Computed values

HfI2 (space group P63/mmc), temperature: 600, bands: hse06, carriers: electrons, doping: 19
functional: strained cells' levels (r2SCAN, without spin-orbit coupling)
deformation potential Ξ of the conduction band: 2.2 eV

rhombohedral K₂Hg₃NiO₆ (space group No. 148), temperature: 600, bands: hse06, carriers: electrons, doping: 19
functional: strained cells' levels (r2SCAN, without spin-orbit coupling)
deformation potential Ξ of the conduction band: 1.5 eV

rhombohedral Ba₃Mo₂O₉ (space group No. 167), temperature: 900, bands: hse06, carriers: electrons, doping: 19
functional: strained cells' levels (r2SCAN, without spin-orbit coupling)
deformation potential Ξ of the conduction band: 1.2 eV

hexagonal InS (space group No. 194)
functional: strained cells' levels (r2SCAN, without spin-orbit coupling)
deformation potential Ξ of the conduction band: 3.5 eV

monoclinic CsInI₂ (space group No. 14)
functional: strained cells' levels (r2SCAN, without spin-orbit coupling)
deformation potential Ξ of the conduction band: 1.8 eV